Calculated properties

Crystal & Symmetry & Functional & Result \\
\hline
CaIn$_{2}$TiO$_{6}$ & R3 & DFT (r2SCAN) & per-atom electron population of the occupied O(2p) states 5.0; centre of gravity of the occupied O 2p states with respect to the top of the valence band -1.75 eV \\
Mg$_{8}$RuZn$_{2}$ & C2/m & DFT (r2SCAN) & per-atom electron population of the occupied Ru(4d) states 8.3; mean energy of the filled ruthenium 4d states measured from the Fermi level -1.48 eV; per-atom electron population of the occupied Zn(3d) states 10; mean energy of the filled zinc 3d states measured from the Fermi level -7.55 eV \\
LaRhAl & Pnma & DFT (r2SCAN) & per-atom electron population of the occupied La(5d) states 2.2; mean energy of the filled lanthanum 5d states measured from the Fermi level -2.35 eV; per-atom electron population of the occupied La(4f) states 0.2; mean energy of the filled lanthanum 4f states measured from the Fermi level -1.78 eV; per-atom electron population of the occupied Rh(4d) states 8.4; mean energy of the filled rhodium 4d states measured from the Fermi level -2.48 eV \\
ZrN & P6$_{3}$/mmc & DFT (r2SCAN) & per-atom electron population of the occupied Zr(4d) states 2.4; mean energy of the filled zirconium 4d states measured from the Fermi level -3.86 eV; per-atom electron population of the occupied N(2p) states 4.1; mean energy of the filled nitrogen 2p states measured from the Fermi level -4.79 eV \\
Cu$_{4}$CdZnSn$_{2}$S$_{8}$ & P$\bar{4}$2m & DFT (r2SCAN) & per-atom electron population of the occupied Cu(3d) states 9.8; centre of gravity of the occupied Cu 3d states with respect to the top of the valence band -1.83 eV; per-atom electron population of the occupied Cd(4d) states 10; centre of gravity of the occupied Cd 4d states with respect to the top of the valence band -8.96 eV; per-atom electron population of the occupied Zn(3d) states 10; centre of gravity of the occupied Zn 3d states with respect to the top of the valence band -7.40 eV \\
Zr$_{2}$CoAs & Amm2 & DFT (r2SCAN) & per-atom electron population of the occupied As(4p) states 3.8; mean energy of the filled arsenic 4p states measured from the Fermi level -4.42 eV \\
Zr5NiPb3 & P63/mcm & DFT (r2SCAN) & per-atom electron population of the occupied Pb(6p) states 3.0; mean energy of the filled lead 6p states measured from the Fermi level -2.53 eV \\
CaYCuS$_{3}$ & Pnma & DFT (r2SCAN) & per-atom electron population of the occupied Y(4d) states 1.8; per-atom electron population of the occupied Cu(3d) states 9.7; centre of gravity of the occupied Cu 3d states with respect to the top of the valence band -2.11 eV; per-atom electron population of the occupied S(3p) states 5.0; centre of gravity of the occupied S 3p states with respect to the top of the valence band -3.21 eV \\
Tl$_{3}$Bi$_{2}$InS$_{6}$ & C2/m & r2SCAN+rVV10 & per-atom electron population of the occupied In(5s) states 0.9; centre of gravity of the occupied In 5s states with respect to the top of the valence band -6.18 eV; per-atom electron population of the occupied In(5p) states 1.6; per-atom electron population of the occupied S(3p) states 4.6; centre of gravity of the occupied S 3p states with respect to the top of the valence band -2.43 eV \\
La2NiAuN & P4/mmm & DFT (r2SCAN) & per-atom electron population of the occupied La(5d) states 2.0; mean energy of the filled lanthanum 5d states measured from the Fermi level -2.61 eV; per-atom electron population of the occupied La(4f) states 0.2; mean energy of the filled lanthanum 4f states measured from the Fermi level -2.25 eV; per-atom electron population of the occupied Ni(3d) states 8.6; mean energy of the filled nickel 3d states measured from the Fermi level -2.11 eV \\
Tl$_{3}$(CO$_{3}$)F & P6$_{3}$/m & DFT (r2SCAN) & per-atom electron population of the occupied O(2p) states 4.7; centre of gravity of the occupied O 2p states with respect to the top of the valence band -2.88 eV; per-atom electron population of the occupied F(2p) states 5.6; centre of gravity of the occupied F 2p states with respect to the top of the valence band -2.88 eV \\
Heusler Ni$_{2}$HfAl & - & DFT (r2SCAN) & per-atom electron population of the occupied Ni(3d) states 8.8; mean energy of the filled nickel 3d states measured from the Fermi level -2.30 eV; per-atom electron population of the occupied Hf(5d) states 3.2; mean energy of the filled hafnium 5d states measured from the Fermi level -3.09 eV; per-atom electron population of the occupied Al(3p) states 2.6; mean energy of the filled aluminum 3p states measured from the Fermi level -3.49 eV \\
Tl$_{2}$YGaBr$_{6}$ & R3 & r2SCAN+rVV10 & per-atom electron population of the occupied Tl(6s) states 2.0; centre of gravity of the occupied Tl 6s states with respect to the top of the valence band -3.98 eV; per-atom electron population of the occupied Tl(6p) states 0.7; per-atom electron population of the occupied Y(4d) states 1.7; per-atom electron population of the occupied Ga(4s) states 1.9; centre of gravity of the occupied Ga 4s states with respect to the top of the valence band -2.85 eV \\
C$_{20}$H$_{20}$N$_{2}$O$_{6}$ & P$\bar{1}$ & r2SCAN+rVV10 & per-atom electron population of the occupied N(2p) states 3.6; centre of gravity of the occupied N 2p states with respect to the top of the valence band -5.14 eV \\
Fe$_{3}$Co$_{2}$ & I4/mmm & DFT (r2SCAN) & per-atom electron population of the occupied Fe(3d) states 6.7; mean energy of the filled iron 3d states measured from the Fermi level -3.22 eV; per-atom electron population of the occupied Co(3d) states 7.8; mean energy of the filled cobalt 3d states measured from the Fermi level -2.93 eV \\
Y2HfAs3 & P-3m1 & DFT (r2SCAN) & per-atom electron population of the occupied Y(4d) states 2.0; per-atom electron population of the occupied Hf(5d) states 2.9; per-atom electron population of the occupied As(4s) states 1.5; mean energy of the filled arsenic 4s states measured from the Fermi level -11.40 eV; per-atom electron population of the occupied As(4p) states 3.9; mean energy of the filled arsenic 4p states measured from the Fermi level -3.35 eV \\
L21 ScCu$_{2}$Al & - & DFT (r2SCAN) & per-atom electron population of the occupied Sc(3d) states 2.1; mean energy of the filled scandium 3d states measured from the Fermi level -2.19 eV; per-atom electron population of the occupied Cu(3d) states 9.7; mean energy of the filled copper 3d states measured from the Fermi level -3.41 eV; per-atom electron population of the occupied Al(3p) states 2.9; mean energy of the filled aluminum 3p states measured from the Fermi level -2.90 eV \\
C10H8N2O8Se2V2 & P-1 & r2SCAN+rVV10 & per-atom electron population of the occupied N(2p) states 3.3; centre of gravity of the occupied N 2p states with respect to the top of the valence band -5.57 eV; per-atom electron population of the occupied H(1s) states 0.6; centre of gravity of the occupied H 1s states with respect to the top of the valence band -6.92 eV; per-atom electron population of the occupied V(3d) states 3.1; centre of gravity of the occupied V 3d states with respect to the top of the valence band -3.42 eV \\
InAlSb2 & I-42d & r2SCAN+rVV10 & per-atom electron population of the occupied In(5s) states 1.1; centre of gravity of the occupied In 5s states with respect to the top of the valence band -5.83 eV; per-atom electron population of the occupied In(5p) states 1.8; per-atom electron population of the occupied Al(3p) states 1.9; per-atom electron population of the occupied Sb(5s) states 1.4; centre of gravity of the occupied Sb 5s states with respect to the top of the valence band -9.39 eV \\
Rb3PrO3 & Imma & DFT (r2SCAN) & per-atom electron population of the occupied Rb(4p) states 5.9; centre of gravity of the occupied Rb 4p states with respect to the top of the valence band -10.84 eV; per-atom electron population of the occupied Pr(5d) states 1.5; centre of gravity of the occupied Pr 5d states with respect to the top of the valence band -1.41 eV; per-atom electron population of the occupied O(2p) states 5.1; centre of gravity of the occupied O 2p states with respect to the top of the valence band -0.97 eV \\
BiScTe3 & R3m & r2SCAN+rVV10 & per-atom electron population of the occupied Bi(6s) states 2.0; centre of gravity of the occupied Bi 6s states with respect to the top of the valence band -11.22 eV; per-atom electron population of the occupied Bi(6p) states 2.6; per-atom electron population of the occupied Sc(3d) states 1.7; centre of gravity of the occupied Sc 3d states with respect to the top of the valence band -2.16 eV; per-atom electron population of the occupied Te(5s) states 1.8 \\
WPd$_{4}$Ag & Pmmm & DFT (r2SCAN) & per-atom electron population of the occupied W(5d) states 4.7; mean energy of the filled tungsten 5d states measured from the Fermi level -3.09 eV; per-atom electron population of the occupied Pd(4d) states 9.3; mean energy of the filled palladium 4d states measured from the Fermi level -3.07 eV; per-atom electron population of the occupied Ag(4d) states 9.8; mean energy of the filled silver 4d states measured from the Fermi level -4.50 eV \\
Yb$_{2}$FeAl$_{3}$ & R$\bar{3}$m & DFT (r2SCAN) & per-atom electron population of the occupied Yb(5d) states 2.0; mean energy of the filled ytterbium 5d states measured from the Fermi level -2.66 eV; per-atom electron population of the occupied Yb(4f) states 13.7; mean energy of the filled ytterbium 4f states measured from the Fermi level -0.40 eV; per-atom electron population of the occupied Fe(3d) states 6.6; mean energy of the filled iron 3d states measured from the Fermi level -2.75 eV \\
LiPb$_{2}$RhO$_{6}$ & P2$_{1}$/c & DFT (r2SCAN) & per-atom electron population of the occupied Pb(6s) states 1.2; centre of gravity of the occupied Pb 6s states with respect to the top of the valence band -7.33 eV; per-atom electron population of the occupied Pb(6p) states 0.9; centre of gravity of the occupied Pb 6p states with respect to the top of the valence band -4.53 eV; per-atom electron population of the occupied Rh(4d) states 7.0; centre of gravity of the occupied Rh 4d states with respect to the top of the valence band -2.86 eV \\